We ran DFT (r2SCAN) on V6MnRu (Amm2) and found that its ΘCW is -881 K.
We ran r2SCAN+U on V₂CuBaO₇ (Pnma) and found that its ΘCW is 3.2 K.
When Fe₂AgKBr₈ (P3̄) is calculated with r2SCAN+U+rVV10, the ΘCW is -75 K.
When AlVRh₂ (P4/mmm) is calculated with DFT (r2SCAN), the ΘCW is -30 K.
We ran r2SCAN+rVV10 on C20H12MnN2O4 (C2/c) and found that its ΘCW is -63 K.
When Rb2Mn(SO4)2·6H2O (P21/c) is calculated with r2SCAN+U, the ΘCW is 0.17 K.
When Fe₂EuCl₈ (P2/c) is calculated with r2SCAN+U, the ΘCW is -87 K.
We ran r2SCAN+U on GaCoTlF₆ (C2) and found that its ΘCW is -0.52 K.
We ran r2SCAN+U on Ni₂K₂TeO₆ (C2/m) and found that its ΘCW is 3.5 K.
When MnMoSe4 (P-6m2) is calculated with DFT (r2SCAN), the ΘCW is -1060 K.
When spinel Sc₂MnS₄ is calculated with DFT (r2SCAN), the ΘCW is -42 K. Experiment gives it a Curie-Weiss temperature of -21 K (spinel).
When VCuCs₂Cl₆ (P3̄m1) is calculated with r2SCAN+U+rVV10, the ΘCW is 20 K.
When IrBa₃O₆ (C2/m) is calculated with DFT (r2SCAN), the ΘCW is -148 K.
When OsMg₂Li₃O₆ (C2/m) is calculated with DFT (r2SCAN), the ΘCW is -110 K.
When Li2WCl6 (R-3) is calculated with r2SCAN+U+rVV10, the ΘCW is -3.1 K.
When potassium ferrate (Pnma) is calculated with r2SCAN+U, the ΘCW is -2.7 K.